CdSnSe₂ (P4/mmm), at the lattice parameters of CdPbSe₂ by vdW-DF2 (remark: without LO-TO splitting) → highest Γ-point phonon frequency 92 cm⁻¹
KNaTiS₃ (Cmcm) by r2SCAN+rVV10 → convex hull distance ΔE_hull 39 meV per atom, cohesive energy (E_coh) 4.22 eV per atom, crystallographic density Dx 2.25 g/cm3
MgPd₂Ag (P4/mmm), neutral Ag-site vacancy (V_Ag), simulation box of 32 atoms by r²SCAN → electronic density of states near the Fermi level (within about 0.4 eV) 0.308 states/eV per atom
Ca₂Fe₂Co₃C₄ (Fmmm) by r2SCAN with spin–orbit coupling → Fe orbital moment for magnetization along the b axis 0.004 μ_B
stannite-type Cu₂FeGeS₄ by r2SCAN and PBEsol+U → maximum squared thickness-shear coupling factor 0.0 %, maximum e31,f 0.07 C/m², maximum piezoelectric energy-harvesting figure of merit (FOM) 0 GPa
Ca₃Zn₃Ga (C2/m) by r²SCAN → electric field gradient (EFG) Vzz at gallium nuclei 5.90 ×10²¹ V/m², EFG asymmetry (Ga) 0.09, Ga quadrupolar coupling magnitude 24.4 MHz, Ga NQR frequency ν_NQR (highest line) 12.2 MHz
ferroelectric LiTaO₃, native Ta interstitial (Taᵢ) by HSE06 → zero-phonon line energy E_ZPL for capture of a hole by the defect with charge +4 4.11 eV, 300 K emission peak width (FWHM) for capture of a VBM hole by the +4 charge state 0.69 eV
Tl₃LaCe₂Se₆ (C2/m) by r2SCAN+rVV10 → ΔHf -1.60 eV per atom
GeSi₇C₂ (R3m) by MACE-MPA-0 (machine-learned potential) → lowest optical phonon frequency at Γ (imaginary shown as negative) 68.74 cm⁻¹
BPS₄ (I222), p-type carriers by HSE06 with spin–orbit coupling → peak relaxation-time-normalized power factor at 300 K 14 ×10¹⁰ W/(m K² s), peak relaxation-time-normalized power factor at 600 K 29 ×10¹⁰ W/(m K² s), peak relaxation-time-normalized power factor at 900 K 40 ×10¹⁰ W/(m K² s)
Sr₂Ti₂As₂OF₂ (I4/mmm) by r²SCAN → convex hull distance ΔE_hull 0.0 meV per atom, cohesive energy (E_coh) 5.23 eV per atom, crystallographic density Dx 4.93 g/cm3
Sc₆Mn₅Al₇ (P6₃/mcm) by r²SCAN → μ0M 0.29 T, spin polarization P at the Fermi energy -23 %
HgInAsSe (R3m), C on As's site, in the growth that favours it most by r2SCAN+rVV10 with HSE06 band edges → ΔEf(q = +1) with the Fermi energy at the VBM 4.41 eV, ΔEf(q = 0) with the Fermi energy at the VBM 3.67 eV, ΔEf(q = -1) with the Fermi energy at the VBM 3.69 eV
LuY₄ (I4/m), at the lattice parameters of LaY₄ by PBEsol → ρλ along the c-axis 10.22 10⁻¹⁶ Ω m²
Ag₂PdCl₄ (Cmce), negative charge carriers (e⁻) by HSE06 with spin–orbit coupling → thermoelectric power at 300 K and a carrier density of 1e+18 cm⁻³ -694 uV/K, thermoelectric power at 300 K and a carrier density of 1e+19 cm⁻³ -496 uV/K, thermoelectric power at 300 K and a carrier density of 1e+20 cm⁻³ -300 uV/K, thermoelectric power at 300 K and a carrier density of 1e+21 cm⁻³ -119 uV/K
MnSb₃(PO₄)₄ (Pm) by r2SCAN+U → Mn 3d contribution to N(EF) in states per eV per Mn atom 0.75, Sb 5s contribution to N(EF) in states per eV per Sb atom 0.22, Sb 5p contribution to N(EF) in states per eV per Sb atom 0.030, P 3p contribution to N(EF) in states per eV per P atom 0.011, O 2p contribution to N(EF) in states per eV per O atom 0.11
Al₂In₂PAsSb₂ (Fmm2) by LDA → ΔHf -0.19 eV per atom
Y2O2(O2) (C2/m), holes by r2SCAN with spin–orbit coupling → thermoelectric power at 600 K and a carrier density of 1e+18 cm⁻³ 806 uV/K, thermoelectric power at 600 K and a carrier density of 1e+19 cm⁻³ 608 uV/K, thermoelectric power at 600 K and a carrier density of 1e+20 cm⁻³ 410 uV/K, thermoelectric power at 600 K and a carrier density of 1e+21 cm⁻³ 219 uV/K
Fe₆AlSi (P4/mmm), (112) surface, terminated by Fe₆AlSi over Fe₆AlSi by r²SCAN → isotropic surface stress f (tensile positive) 2.6 N/m
GaHfTe (P4/nmm) by r²SCAN → intensity reflection coefficient at 450 nm 40 %, intensity reflection coefficient at 550 nm 35 %, intensity reflection coefficient at 633 nm 34 %, intensity reflection coefficient at 650 nm 35 %
Au3GaAl2 (P21/m) by r²SCAN → avg. Bader charge (Au) -1.47 e, avg. Bader charge (Ga) 0.62 e, avg. Bader charge (Al) 1.90 e
DyCuGe (P6₃mc), (101̄2) surface, terminated by Ge over Cu and 2 Dy by r²SCAN → work function φ 4.03 eV
YbNiGa (Pnma), (001) surface, film thickness 11.0 Å by HSEsol → electronic density of states near the Fermi level (within about 0.2 eV) 0.490 states/eV per atom
YbGa (Pm-3m) by r²SCAN → differential Raman cross section per unit volume of the strongest line 0 ×10⁻⁹ per cm per sr, Raman efficiency summed over all modes 0 ×10⁻⁹ per cm per sr